Simulation summary

Within r2SCAN meta-GGA, CuZrF6 (C2/m, no. 12) is found to have a volume of the conventional unit cell (Z = 2) of 253.6 Å³.

ordered Cd0.4Zn0.6Se0.6Te0.2S0.2 (Cm, no. 8) was studied in r2SCAN meta-GGA, where its unit cell volume (20 atoms) equals 506.7 Å³.

Within r²SCAN+U, Mg30MnCrO32 (P4/mmm, no. 123) is found to have a unit cell volume (64 atoms) of 601.6 Å³ and a volume per atom of 9.400 Å³.

Within r2SCAN meta-GGA, Pd2Pt8Ge (C2/m, no. 12) is found to have a conventional cell volume of 333.5 Å³, a number of formula units Z of 2 and a volume per atom of 15.16 Å³.

Pt3AuCd4 (P4/mmm, no. 123) was studied in DFT (PBEsol), where its unit cell volume (8 atoms) equals 136.8 Å³.

TlSe-type KInS2 (I4/mcm) was studied in DFT (PBEsol), where its unit-cell volume equals 396.0 Å³ and its number of atoms in the cell equals 16.

Cd3Hg4S3Se4 (R3m, no. 160) was studied in MACE-MPA-0 (machine-learned potential), where its cell volume V (hexagonal axes) equals 969.3 Å³, its number of atoms in the cell equals 42 and its volume per atom equals 23.08 Å³.

Within r2SCAN meta-GGA, LuY3S4 (C2/m) is found to have a conventional cell volume of 330.2 Å³ and a number of formula units Z of 2.

Within r²SCAN+U, GaAl2CrO6 (Cm, no. 8) is found to have a cell volume V of 199.4 Å³ and a number of formula units Z of 2.

Au2Ga2S3Te (C2) was studied in MACE-MPA-0 (machine-learned potential), where its cell volume equals 391.6 Å³, its number of formula units Z equals 2 and its volume per atom equals 24.47 Å³.

Li5Ge (R32, no. 155) was studied in optB88-vdW, where its volume of the unit cell (hexagonal axes) equals 290.8 Å³, its number of atoms in the cell equals 18 and its volume per atom equals 16.15 Å³.

Within DFT (PBE), GeSb2Se2Te2 (I-4m2, no. 119) is found to have a conventional cell volume of 419.1 Å³ and a number of atoms in the cell of 14.